monoclinic Y4PtTeSe2 (P2/m)
functional: r2SCAN+rVV10
volume-normalised absorption cross-section of a small spherical particle in water over 400–700 nm: 16 μm²/μm³
volume-normalised absorption cross-section of a small spherical particle in water over 700–1350 nm: 15 μm²/μm³

orthorhombic Ga4SnO7 (Pmn21)
functional: r2SCAN
E_form: -1.88 eV/atom

hexagonal ZrAgGa (P-6m2)
functional: r2SCAN-L
volume: 18.4 A^3/atom

Cr5O12 (Pbcn)
functional: HSE06
calculated band-gap energy: 3.27 eV

orthorhombic Sr3RhGe3 (Cmcm)
functional: r2SCAN
unscreened free-carrier plasma energy ħω_p: 2.43 eV
smallest principal Drude plasma energy ħω_p: 1.02 eV
lowest plasmon energy ħω_pl: 13.03 eV
solar absorptance at zero transmittance: 53 %
luminous transmittance of a 10 nm thick film: 32 %
hyperbolic bandwidth: 0.26 eV

HfVW (P4/nmm)
functional: vdW-DF2
N(E) within ~0.2 eV of EF: 1.376 states/eV per atom

tetragonal Co6AlGe (P4/mmm)
functional: r2SCAN
lightness in the CIE L*a*b* color space: 82
CIELAB a*: 1
b* value: 13
colour coordinate C* (CIELAB): 13

cubic La4S3 (I-43d), (332) face
functional: r2SCAN
surface formation energy: 0.94 J m-2

rhombohedral Cd5SSeTe3 (R3m), uniaxial strain ε = -1.6% along [0001]
functional: HSE06
remark: without LO-TO splitting
top zone-centre optical mode: 275 cm-1

orthorhombic BrI (Cmcm)
functional: PET-MAD-S 1.6+D3(BJ) (machine-learned potential)
volume: 36.3 A^3/atom

Fe3Rh2 (P4/mmm)
functional: r2SCAN
wavelength of the dip in reflectivity: 750 nm
reflectivity at the dip wavelength: 52 %

tetragonal ZrNi5Si (P4/mmm), neutral Si_i, cell size N_atoms = 28
functional: v2-sregTM
N(E) within ~0.4 eV of EF: 0.455 states/eV per atom

trigonal NiAgBi2 (P-3m1)
functional: r2SCAN
average Ni Bader charge: -0.21 e
average Ag Bader charge: -0.10 e
average Bi Bader charge: 0.15 e

hexagonal LaRhSn (P-62m)
functional: r2SCAN
B0: 100 GPa

hexagonal YNi3AlB (P6/mmm)
functional: r2SCAN
hyperbolic bandwidth: 0.00 eV
average imaginary part of the interband relative permittivity (800–2500 nm): 24

MgNiF5 (P21/c)
functional: r2SCAN+U
molecular-field ordering temperature: 74 K
Weiss constant θ: -70 K

tetragonal SrAg6Ge2 (P4/mmm)
functional: r2SCAN
Im ε_inter at ħω = 3 eV: 7.2
Im ε_inter at ħω = 5 eV: 4.6

monoclinic C16H10N4 (C2)
functional: r2SCAN+rVV10
B/G ratio: 2.31
longitudinal elastic wave velocity (vl): 3.88 km s⁻¹
transverse acoustic velocity: 2.03 km s⁻¹
average speed of sound: 2.28 km s⁻¹
T_Debye: 323 K
minimum lattice thermal conductivity κ_min: 1.0 W/m·K

KBe2GaCl6 (C2/c)
functional: r2SCAN+rVV10
E_form: -1.63 eV/atom

triclinic Nd2Cu(SO4)2(TeO3)2 (P-1)
functional: r2SCAN
B/G ratio: 1.73
longitudinal elastic wave velocity (vl): 4.29 km s⁻¹
transverse acoustic velocity: 2.45 km s⁻¹
average speed of sound: 2.72 km s⁻¹
T_Debye: 336 K
minimum lattice thermal conductivity κ_min: 0.88 W/m·K

MnSn2 (I4/mcm)
functional: r2SCAN
ρ_calc: 7.65 g/cc
decomposition energy ΔEd (compound minus competing phases): 48 meV atom⁻¹
E_coh: 3.21 eV/atom
DOS at the Fermi level: 0.36 per eV per atom

monoclinic Mn(PO4)F (P21/c)
functional: r2SCAN+U
electron density-of-states effective mass: 2.3 m₀
300 K effective density of conduction-band states NC: 8.8e+19 cm^-3
ΔE to next CB (same spin): 0.00 eV
exchange splitting between the conduction band minima of the two spin channels: 1.47 eV
valence-band hole effective mass: 8.7 m₀
effective hole mass for density of states calculations: 7.6 m₀

tetragonal Zn2SiO4 (I-42m)
functional: AM05+U
B0: 110 GPa

orthorhombic KNaNb2O6 (Pmm2)
functional: PBEsol
volume: 12.6 A^3/atom